DFT results

| Crystal | Symmetry | Method | Result |
|---|---|---|---|
| Zr4NiGa3 | Pmm2 | r2SCAN meta-GGA | C11 161 GPa; C12 125 GPa; C13 75.7 GPa; C22 188 GPa; C23 78.6 GPa; C33 246 GPa |
| BiNbO4 | Cmc21, #36 | r2SCAN meta-GGA | largest purely electronic Pockels coefficient rel 2.16 pm/V |